{"formula": "zinc-blende niobium nitride", "xc": "PBE+rVV10L", "volume of the conventional unit cell [Å³]": 109.3, "number of formula units Z": 4}
{"formula": "CaCuSb", "sg": "P4/nmm", "xc": "r2SCAN+SOC", "unit-cell volume (Z = 2) [Å³]": 137.3, "volume per atom [Å³]": 22.88}
{"formula": "PuCu4Al", "sg": "Cmmm", "xc": "r²SCAN", "unit cell volume [Å³]": 184.4, "number of formula units Z": 2}
{"formula": "Al5Ru3Zn", "sg": "Fdd2", "xc": "r²SCAN", "volume of the unit cell [Å³]": 987.1, "number of atoms in the cell": 72, "volume per atom [Å³]": 13.71}